Simulation summary

rhombohedral Sr2AuAl (R3m, No. 160)
functional: r²SCAN+rVV10
magnetisation: 0.015 T
spin polarisation at Fermi level: 12 %

Co2NiSi2 (Pmma)
functional: r²SCAN
magnetisation: 0.10 T
spin polarisation at Fermi level: 17 %

orthorhombic Ca8Mn5Ti3O23 (Pmm2, No. 25)
functional: r²SCAN+U
magnetisation: 0.45 T
spin polarisation at Fermi level: 100 %

orthorhombic ordered BaGa0.25Al0.75 (Pmm2, No. 25)
functional: r²SCAN
magnetisation: 0.091 T
spin polarisation at Fermi level: -6 %

monoclinic C8H4Cl2CuN2S4 (C2/m, No. 12)
functional: r²SCAN+rVV10
magnetisation: 0.040 T
spin polarisation at Fermi level: -63 %

rhombohedral Mg4Ni3Pd (R-3m, No. 166)
functional: r²SCAN
magnetisation: 0.071 T
spin polarisation at Fermi level: 29 %

hexagonal Ca6RhBi2 (P-62m, No. 189)
functional: r²SCAN+rVV10
magnetisation: 0.076 T
spin polarisation at Fermi level: -62 %

Sc2CrSbO8 (Cmmm)
functional: r²SCAN+U
magnetisation: 0.086 T

rhombohedral GdCr3(BO3)4 (R32, No. 155)
functional: r²SCAN+U
magnetisation: 0.95 T

orthorhombic ScFe10Si2 (Immm, No. 71)
functional: r²SCAN
magnetisation: 1.69 T
spin polarisation at Fermi level: -17 %

monoclinic RbNp3O9 (Pm, No. 6)
functional: r²SCAN
magnetisation: 0.10 T